DFT results

## Rb2Hg3Sn2S8 (rubidium mercury tin sulfide) (space group P21/c, no. 14)
r²SCAN+rVV10 results
cell volume: 879.3 Å³
number of formula units Z: 2
volume per atom: 29.31 Å³

## Ga2SiO (space group I-42d, no. 122)
SevenNet-l3i5 (machine-learned potential) results
unit cell volume (Z = 4): 269.6 Å³

## BiSb3Te6 (space group C2/c, no. 15)
GGA-PBEsol results
cell volume V: 1244 Å³
number of atoms in the cell: 40

## Mg2CdZn2Te5 (space group I-4m2)
r²SCAN results
conventional cell volume: 639.0 Å³
number of formula units Z: 2
volume per atom: 31.95 Å³

## Zr3Cu2AuGa3Sn3 (space group P-1)
GGA-PBEsol results
volume of the unit cell (12 atoms): 214.9 Å³
volume per atom: 17.91 Å³

## In3PAsSb (space group Imm2, no. 44)
GGA-PBE results
unit-cell volume: 368.5 Å³
number of atoms in the cell: 12

## RhCuAl4 intermetallic (space group I422, no. 97)
SevenNet-l3i5 (machine-learned potential) results
volume of the conventional unit cell: 182.2 Å³
number of atoms in the cell: 12

## BeCu2HfTe4 (space group I-4)
r²SCAN results
volume of the conventional unit cell (Z = 2): 432.7 Å³

## CsCdBr3 (cesium cadmium bromide) (space group Pm-3m, no. 221)
GGA-PBE results
cell volume V (Z = 1): 176.8 Å³

## BeAlB (beryllium aluminum boride) (space group F-43m, no. 216)
HISS results
unit cell volume (Z = 4): 119.4 Å³
volume per atom: 9.951 Å³

## InCu3O2 (indium copper oxide) (space group R-3m, no. 166)
SevenNet-0 (machine-learned potential) results
remark: doubtful: it relaxed to a cell whose proportions differ from the given one's by over 8%
unit cell volume (hexagonal axes): 265.5 Å³
number of formula units Z: 3

## Ti6N7 (titanium nitride) (space group P-3m1, no. 164)
r²SCAN results
volume of the unit cell: 123.4 Å³
number of atoms in the cell: 13

## Ca2ZnAl3 intermetallic (space group R-3m, no. 166)
MACE-MPA-0 (machine-learned potential) results
conventional cell volume (hexagonal axes): 375.1 Å³
number of atoms in the cell: 18

## AgMn3(H2AsO4)(AsO4)2 (space group C2/c, no. 15)
r²SCAN+U results
unit cell volume (84 atoms): 998.8 Å³
volume per atom: 11.89 Å³

## ScYGaN3 (scandium yttrium gallium nitride) (space group C2/c, no. 15)
PET-MAD-S 1.6 (machine-learned potential) results
unit cell volume (24 atoms): 287.9 Å³
volume per atom: 12.00 Å³

## Li2Nb3O3 (lithium niobium oxide) (space group Cm, no. 8)
r²SCAN results
conventional cell volume: 1418 Å³
number of atoms in the cell: 128
volume per atom: 11.08 Å³